Computed values

r2SCAN gives the (111) facet of GeHf₃O₈ (space group I4̄2m, #121) a surface formation energy of 1.58 J m-2. r2SCAN gives Ba3InCrO6 (space group R-3c) an atomic volume of 15.6 A^3/atom.